First-principles data

formula & space group & system & theory & remark & result \\
\hline
BiZnNaSb & I4/mmm & - & DFT (r2SCAN) & - & density 6.187 g/cm³; mean distance to the nearest neighbour 2.979 Å; lattice constant a 4.339 Å; lattice constant c 23.90 Å; mean distance from the Na site to its 12 nearest neighbours 3.572 Å \\
Sc2Zn & Cmcm & - & DFT (r2SCAN) & - & density 4.20 g/cm³; energy above competing phases 44 meV/atom; cohesive energy 3.42 eV/atom; states at Fermi level 1.03 per eV per atom \\
Sn$_{8}$Ga$_{31}$MoSb$_{16}$Te$_{8}$ & Cm & - & r2SCAN+rVV10 & - & density 5.53 g/cm³; energy above competing phases 78 meV/atom; cohesive energy 3.15 eV/atom \\
Sr3AuPO2 & P3 & - & DFT (r2SCAN) & - & density 5.94 g/cm³; energy above competing phases 143 meV/atom; cohesive energy 4.56 eV/atom; states at Fermi level 0.13 per eV per atom \\
CsLiCl2 & P4/nmm & - & r2SCAN+rVV10 & - & density 3.16 g/cm³; energy above competing phases 3 meV/atom; cohesive energy 3.49 eV/atom \\
PtSc$_{2}$As & P2$_{1}$/m & - & DFT (r2SCAN) & - & density 7.81 g/cm³; energy above competing phases 132 meV/atom; cohesive energy 5.47 eV/atom; states at Fermi level 0.68 per eV per atom \\
AlNi$_{5}$P & P4/mmm & - & DFT (r2SCAN) & - & density 7.45 g/cm³; energy above competing phases -41 meV/atom; cohesive energy 4.86 eV/atom; states at Fermi level 0.15 per eV per atom \\
AlInO & P1 & - & DFT (r2SCAN) & - & density 5.43 g/cm³; cohesive energy 4.72 eV/atom; states at Fermi level 0.20 per eV per atom \\
HgCu$_{2}$SiTe$_{2}$Se$_{2}$ & Fmm2 & - & r2SCAN+rVV10 & - & density 6.42 g/cm³; energy above competing phases 37 meV/atom; cohesive energy 3.25 eV/atom \\
Mo$_{2}$NbZrSiGe & P2$_{1}$ & superlattice, 2/2 stacking & DFT (r2SCAN) & - & density 8.013 g/cm³; mean distance to the nearest neighbour 2.571 Å; lattice constant a 6.899 Å; lattice constant b 8.212 Å; lattice constant c 6.976 Å; β of the conventional cell 90.01 ° \\
Sr$_{3}$Se$_{2}$O$_{9}$ & P6$_{3}$/mmc & - & DFT (r2SCAN) & - & density 5.36 g/cm³; energy above competing phases 136 meV/atom; cohesive energy 4.44 eV/atom \\
a-Ge$_{0.14}$As$_{0.06}$Sb$_{0.1}$Te$_{0.7}$ & - & - & r2SCAN+rVV10 & a learned potential made the glass & density 5.590 g/cm³; Young's modulus 20.574 GPa; mean coordination 2.553; mean bond length 2.752 Å; formation energy 0.063 eV/atom \\